First-principles data

r2SCAN+rVV10 predicts that AlC3NS2Cl5 (P-1) has a mh* (7° from a) of 2.4 m_e, an effective hole mass along a direction 22 degrees from the crystallographic b axis of 16 m_e and a hole eff. mass (19° from ab-plane normal) of 31 m_e.
r2SCAN meta-GGA gives Ba3SrNb2O9 (P63/mmc) an effective mass of holes in the a–b plane of 2.1 m_e.
r2SCAN meta-GGA predicts that Cl9Cu2MgRb3 (#164) has an effective mass of holes in the a–b plane of 1.8 m_e and a mh* along c of 1.4 m_e.
r2SCAN+rVV10 predicts that MgRb6S4 (#186) has an effective mass of holes in the a–b plane of 2.2 m_e and a mh* along c of 3.0 m_e.
r2SCAN meta-GGA gives Na3ErTm2S6 (C2/m) an effective mass of holes in the b direction of 0.67 m_e, a hole mass along the a-axis of 0.67 m_e and an effective mass of holes along c* of 3.7 m_e.
r2SCAN meta-GGA predicts that CsHfNaO3 (#63) has a mh* along c of 0.84 m_e, an effective mass of holes in the b direction of 6.7 m_e and a hole mass along the a-axis of 12 m_e.
r2SCAN+U+rVV10 gives Cl9CsW3 (#147) an effective mass of holes in the a–b plane of 4.9 m_e and a mh* along c of 3.2 m_e.
r2SCAN+U predicts that CrO6PaTa (#15) has a mh* (10° from a) of 2.4 m_e, a hole eff. mass (10° from ab-plane normal) of 20 m_e and an effective mass of holes in the b direction of 38 m_e.
r2SCAN meta-GGA gives Ba2H4Pd (#62) a hole mass along the a-axis of 1.1 m_e, a mh* along c of 1.7 m_e and an effective mass of holes in the b direction of 2.9 m_e.
r2SCAN+rVV10 predicts that AgP3Se6 (#5) has a hole eff. mass (17° from ab-plane normal) of 0.42 m_e, an effective mass of holes in the b direction of 0.92 m_e and a mh* (17° from a) of 1.2 m_e.
r2SCAN meta-GGA predicts that F6In3Sc (#87) has an effective mass of holes in the a–b plane of 2.4 m_e and a mh* along c of 2.6 m_e.
r2SCAN meta-GGA gives BaZn(TeO3)Cl2 (Pnma) a mh* along c of 7.8 m_e, an effective mass of holes in the b direction of 9.3 m_e and a hole mass along the a-axis of 12 m_e.